First-principles data

Cs2RbCd2Cl7 (No. 139) by HSE06 → computed smallest valence-to-conduction band separation at the same k-point 4.47 eV, computed electronic band gap Eg with SOC included 3.88 eV
CaMgAu5 (I-4m2) by BEEF-vdW → average volume per atom 20.7 Å³/atom
Zr4SiC2P (No. 187) by r²SCAN → spectral width of the indefinite-permittivity range 0.06 eV, absorptive part ε2 of the interband dielectric function averaged from 800 to 2500 nm 27
ZnTaO3F (No. 2) by r²SCAN → bulk modulus 43.0 GPa
wurtzite GaN (P63mc), Mn on Ga's site next to interstitial Be by HSE06 → E(2+/3+) - E_VBM 0.02 eV, E_CBM - E(2+/3+) 3.17 eV, E(+/2+) - E_VBM 0.71 eV, E_CBM - E(+/2+) 2.49 eV
LaSc4 (I4/m) by r²SCAN → number of electrons in occupied 5d states per La atom 3.1, centroid of the occupied La 5d PDOS (EF = 0) -1.06 eV, number of electrons in occupied 4f states per La atom 0.1, centroid of the occupied La 4f PDOS (EF = 0) -0.38 eV, number of electrons in occupied 3d states per Sc atom 1.8, centroid of the occupied Sc 3d PDOS (EF = 0) -0.75 eV
Sr2Rh3PdGa4 (No. 115) by r²SCAN → (ρλ)_max (worst transport axis) 28.6 ×10⁻¹⁶ Ω m²
Gd2Si2O7 (P-1) by r²SCAN → stiffness matrix element C24 -0.4 GPa, stiffness matrix element C25 5.8 GPa, stiffness matrix element C26 1.0 GPa, stiffness matrix element C34 9.9 GPa, stiffness matrix element C35 9.8 GPa, stiffness matrix element C36 1.1 GPa
Na6CuF8 (I4/mmm) by r2SCAN+U → convex hull distance ΔE_hull 12 meV atom⁻¹, crystallographic density Dx 3.06 g/cm^3
gamma-TiCu (P4/nmm), neutral Cu vacancy, Cu-rich by r²SCAN → unrelaxed formation energy E_f 1.44 eV, ΔM_net 0.0 μ_B
BaSrPdAu (No. 216) by r²SCAN → CIE 1976 lightness 75, a* (CIELAB colour) 2, b* coordinate in CIELAB colour space -5, chroma C* 5
ordered WOI3.5Br0.5 (No. 1) by rVV10 (remark: without LO-TO splitting) → ω_max(Γ) 779 1/cm